Task: estimate the DFT (r2SCAN) result for U3CrSb5 [#193].
Answer: density of states at the Fermi energy 0.70 per eV per atom

Q: What does hybrid DFT (HSE06) give for WZrSTe3 [#156]?
A: The calculated VBM–CBM gap is 0.00 eV.

Q: What does DFT (r2SCAN) give for Sc2Co5Zn5 [#47]?
A: The ħω_p is 4.04 eV, the RMS Fermi velocity is 4.33 ×10⁵ m/s, the ρλ is 15.2 ×10⁻¹⁶ Ω m², the ωp,min is 3.02 eV, the maximum plasma frequency is 5.20 eV and the ρλ product along the best axis is 10.4 ×10⁻¹⁶ Ω m².

Task: estimate the DFT (r2SCAN) result for Mg2Y3Ga [#164].
Answer: B0 52 GPa

Q: What does r²SCAN+rVV10 give for the arsenic oxychloride (101) surface [#19]?
A: The surface ionization potential (IP) is 7.13 eV.

Q: What does r²SCAN+rVV10 give for LiGa2AlAs2Te2 [#26]?
A: The calculated VBM–CBM gap is 1.10 eV.

Task: estimate the r²SCAN with spin–orbit coupling result for mobile electrons in hexagonal barium titanate [#194].
Answer: absolute Seebeck coefficient S(T = 600 K) at doping level N = 1e+18 cm⁻³ -584 uV/K, absolute Seebeck coefficient S(T = 600 K) at doping level N = 1e+19 cm⁻³ -388 uV/K, absolute Seebeck coefficient S(T = 600 K) at doping level N = 1e+20 cm⁻³ -215 uV/K and absolute Seebeck coefficient S(T = 600 K) at doping level N = 1e+21 cm⁻³ -140 uV/K

Q: What does optB88-vdW give for Cr6AlSi [#123] (remark: doubtful)?
A: The V/N is 12.2 Å³/atom.